First-principles data

Crystal; Symmetry; Theory; Result
Hf₂GeS₄Se₂; Cm; DFT-LDA; unit cell volume (Z = 2) 391.5 Å³
Lu₆TeS₁₂; R3̄; DFT (PBEsol); unit cell volume (hexagonal axes, 57 atoms) 1255 Å³